First-principles data

chalcopyrite CdGeP2 (space group I-42d), (100) surface; r2SCAN; surface energy per unit area: 0.82 J/m^2
HfZrB4(10-13) (space group P6/mmm); r2SCAN; surface energy per unit area: 3.35 J/m^2
CuCrS2 (space group R3m), (10-11) surface; r2SCAN (remark: may be polar); surface energy per unit area: 0.73 J/m^2
Fe2P-type Pt2Ge(21-31); r2SCAN; surface energy per unit area: 1.27 J/m^2